At the SOGGA level, hcp Cu in P63/mmc, #194 shows a cell volume (2 atoms) of 22.46 Å³. According to r²SCAN, Mg1 Nb5 O12 in C2, #5 has a cell volume (Z = 2) of 567.7 Å³. At the rev-vdW-DF2 level, PdTa4Te4 in Pbam shows a cell volume of 947.9 Å³ and a number of formula units Z of 4. At the HISS level, La2Ni2SiP in P-6m2 shows a cell volume of 118.4 Å³, a number of formula units Z of 1 and a volume per atom of 19.73 Å³.